DFT results

Formula  Symmetry  Functional  Separation of the Weyl points nearest the Fermi level by HSE06 [Å⁻¹]  Log10 of the conduction electrons per cm³ at 300 K by HSE06
Ge₂Sb₂Te₂Se₃  P3̄m1, #164  HSE06 with spin-orbit coupling  0.00  16.6